First-principles data

Calculations on monoclinic Hf₂Co (space group C2/m, monoclinic) with r²SCAN yield a formation energy of -0.2 eV/atom. Calculations on orthorhombic Ta₂O₅ (space group Cmc2₁, orthorhombic) (spin-unpolarized) with r²SCAN yield a formation energy of -3.0 eV/atom. Experimentally, Ta2O5 (phase not stated) has a formation enthalpy of -489 kcal/mol, or -3.029 eV/atom (298 K). Calculations on monoclinic PtVMoTe₆ (space group Cm, monoclinic) with r2SCAN+rVV10 yield a formation energy of -0.4 eV/atom. Calculations on BaAg2GeSeS3 (space group P1) with r2SCAN+rVV10 yield a formation energy of -0.9 eV/atom. Calculations on rhombohedral Be₄ZnTe₅ (space group R3̄m, rhombohedral) with PET-OMat-S (machine-learned potential) yield a formation energy of 0.1 eV/atom. With r²SCAN, we obtain for CoPtGa2Te6 (space group P21/m) a formation energy of -0.4 eV/atom. Calculations on tetragonal BaSrSnBr₆ (space group P4₂nm, tetragonal) with r2SCAN+rVV10 yield a formation energy of -1.8 eV/atom. With r²SCAN, we obtain for rhombohedral NbVRu₃Ge₂ (space group R3m, rhombohedral) (periodic 1/1 multilayer) a formation energy of -0.5 eV/atom. With r²SCAN, we obtain for tetragonal V₄CrMn₃ (space group P4/mmm, tetragonal) a formation energy of -0.2 eV/atom. With r2SCAN+rVV10, we obtain for rhombohedral Cu₂SnCl₆ (space group R3̄, rhombohedral) a formation energy of -1.0 eV/atom. Calculations on La5Cu6 (space group Cmmm) with r²SCAN yield a formation energy of -0.2 eV/atom. Calculations on triclinic La₆CoIn₂N (space group P1̄, triclinic) with r²SCAN yield a formation energy of -0.6 eV/atom. Calculations on orthorhombic Zr₈Rh₂CuAg (space group Pmmm, orthorhombic) (periodic 1/1 multilayer) with mBEEF (remark: doubtful: it includes the strain energy of another functional's geometry) yield a formation energy of -0.4 eV/atom. With SG4, we obtain for tetragonal SrPd₂SiAs (space group I4mm, tetragonal) a formation energy of -0.8 eV/atom. With r²SCAN, we obtain for orthorhombic PtCu₂Au (space group Pmmm, orthorhombic) a formation energy of -0.1 eV/atom. With r²SCAN, we obtain for TbIrSi (space group Pnma) a formation energy of -1.1 eV/atom.